Computed values

| Crystal | Space group | System | Method | Lowest empty d level relative to the conduction band minimum (G0W0 on top of r²SCAN) [eV] |
|---|---|---|---|---|
| trigonal VAs2O6 | P-31m, no. 162 | start: r²SCAN | spin-polarised G0W0@r2SCAN | 2.56 |